First-principles data

LaYSi (I4/mmm); r²SCAN; principal component of the electric field gradient at the lanthanum site -0.71 ×10²¹ V/m²; lanthanum electric field gradient (EFG) asymmetry parameter 0.00; La quadrupolar coupling constant CQ (absolute value) 3.53 MHz; highest nuclear quadrupole resonance frequency of lanthanum 0.757 MHz; principal component of the electric field gradient at the yttrium site 8.37 ×10²¹ V/m²; yttrium electric field gradient (EFG) asymmetry parameter 0.68
La6C2NSe3 (C2/m); r²SCAN; principal component of the electric field gradient at the carbon site 0.39 ×10²¹ V/m²; carbon electric field gradient (EFG) asymmetry parameter 0.03; principal component of the electric field gradient at the nitrogen site 0.25 ×10²¹ V/m²; nitrogen electric field gradient (EFG) asymmetry parameter 0.20; N quadrupolar coupling constant CQ (absolute value) 0.123 MHz; highest nuclear quadrupole resonance frequency of nitrogen 0.098 MHz
CuGaP2Cl4 (Ccce); r2SCAN+rVV10; principal component of the electric field gradient at the copper site 8.04 ×10²¹ V/m²; copper electric field gradient (EFG) asymmetry parameter 0.15; Cu quadrupolar coupling constant CQ (absolute value) 42.8 MHz; highest nuclear quadrupole resonance frequency of copper 21.5 MHz; principal component of the electric field gradient at the gallium site -4.38 ×10²¹ V/m²; gallium electric field gradient (EFG) asymmetry parameter 0.94
Ti5Ni4Zn (P4/mmm); r²SCAN; principal component of the electric field gradient at the zinc site -3.64 ×10²¹ V/m²; zinc electric field gradient (EFG) asymmetry parameter 0.00; Zn quadrupolar coupling constant CQ (absolute value) 10.7 MHz; highest nuclear quadrupole resonance frequency of zinc 3.22 MHz
Cs2YbCl4 (I4/mmm); r2SCAN+rVV10; principal component of the electric field gradient at the cesium site -2.26 ×10²¹ V/m²; cesium electric field gradient (EFG) asymmetry parameter 0.00; Cs quadrupolar coupling constant CQ (absolute value) 0.188 MHz; highest nuclear quadrupole resonance frequency of cesium 0.040 MHz
Cs2YCuBr6 (Fm-3m); r2SCAN+rVV10; principal component of the electric field gradient at the cesium site 0.00 ×10²¹ V/m²; principal component of the electric field gradient at the yttrium site 0.00 ×10²¹ V/m²; principal component of the electric field gradient at the copper site 0.00 ×10²¹ V/m²; principal component of the electric field gradient at the bromine site 14.8 ×10²¹ V/m²; bromine electric field gradient (EFG) asymmetry parameter 0.00; Br quadrupolar coupling constant CQ (absolute value) 111 MHz
CaHI (P4/nmm); r2SCAN+rVV10; principal component of the electric field gradient at the calcium site 1.40 ×10²¹ V/m²; calcium electric field gradient (EFG) asymmetry parameter 0.00; Ca quadrupolar coupling constant CQ (absolute value) 1.38 MHz; highest nuclear quadrupole resonance frequency of calcium 0.296 MHz; principal component of the electric field gradient at the hydrogen site -0.062 ×10²¹ V/m²; hydrogen electric field gradient (EFG) asymmetry parameter 0.00
Y2Ni4InGe3 (P-4m2); r²SCAN; principal component of the electric field gradient at the yttrium site 3.17 ×10²¹ V/m²; yttrium electric field gradient (EFG) asymmetry parameter 0.64; principal component of the electric field gradient at the indium site -10.7 ×10²¹ V/m²; indium electric field gradient (EFG) asymmetry parameter 0.00; In quadrupolar coupling constant CQ (absolute value) 200 MHz; highest nuclear quadrupole resonance frequency of indium 33.4 MHz
Fr2AgSbCl6 (Fm-3m); r2SCAN+rVV10; principal component of the electric field gradient at the francium site 0.00 ×10²¹ V/m²; principal component of the electric field gradient at the silver site 0.00 ×10²¹ V/m²; principal component of the electric field gradient at the antimony site 0.00 ×10²¹ V/m²; principal component of the electric field gradient at the chlorine site 13.4 ×10²¹ V/m²; chlorine electric field gradient (EFG) asymmetry parameter 0.00; Cl quadrupolar coupling constant CQ (absolute value) 26.4 MHz
PbYInCl6 (P-31c); r2SCAN+rVV10; principal component of the electric field gradient at the lead site 5.80 ×10²¹ V/m²; lead electric field gradient (EFG) asymmetry parameter 0.00; principal component of the electric field gradient at the yttrium site 0.55 ×10²¹ V/m²; yttrium electric field gradient (EFG) asymmetry parameter 0.00; principal component of the electric field gradient at the indium site 1.00 ×10²¹ V/m²; indium electric field gradient (EFG) asymmetry parameter 0.00
Fe3Al2Ge (P63/mmc); r²SCAN; principal component of the electric field gradient at the iron site -6.40 ×10²¹ V/m²; iron electric field gradient (EFG) asymmetry parameter 0.15; principal component of the electric field gradient at the aluminum site -1.60 ×10²¹ V/m²; aluminum electric field gradient (EFG) asymmetry parameter 0.00; Al quadrupolar coupling constant CQ (absolute value) 5.68 MHz; highest nuclear quadrupole resonance frequency of aluminum 1.70 MHz
La3SnGe (Fmmm); r²SCAN; principal component of the electric field gradient at the tin site 10.6 ×10²¹ V/m²; tin electric field gradient (EFG) asymmetry parameter 0.62; principal component of the electric field gradient at the germanium site 5.74 ×10²¹ V/m²; germanium electric field gradient (EFG) asymmetry parameter 0.52; Ge quadrupolar coupling constant CQ (absolute value) 27.2 MHz; highest nuclear quadrupole resonance frequency of germanium 4.44 MHz
Mg6Rh5Ag (Cmmm); r²SCAN; principal component of the electric field gradient at the silver site -1.62 ×10²¹ V/m²; silver electric field gradient (EFG) asymmetry parameter 0.86
Rb2InRhO4 (P-3m1); r²SCAN; principal component of the electric field gradient at the rubidium site -14.7 ×10²¹ V/m²; rubidium electric field gradient (EFG) asymmetry parameter 0.00; Rb quadrupolar coupling constant CQ (absolute value) 47.5 MHz; highest nuclear quadrupole resonance frequency of rubidium 23.8 MHz; principal component of the electric field gradient at the indium site 5.61 ×10²¹ V/m²; indium electric field gradient (EFG) asymmetry parameter 0.00
Sr2Rh3Sn (R-3m); r²SCAN; principal component of the electric field gradient at the tin site -12.1 ×10²¹ V/m²; tin electric field gradient (EFG) asymmetry parameter 0.00
CuCoSe6 (P-1); r²SCAN; principal component of the electric field gradient at the copper site 0.99 ×10²¹ V/m²; copper electric field gradient (EFG) asymmetry parameter 0.23; Cu quadrupolar coupling constant CQ (absolute value) 5.27 MHz; highest nuclear quadrupole resonance frequency of copper 2.66 MHz; principal component of the electric field gradient at the cobalt site 2.20 ×10²¹ V/m²; cobalt electric field gradient (EFG) asymmetry parameter 0.69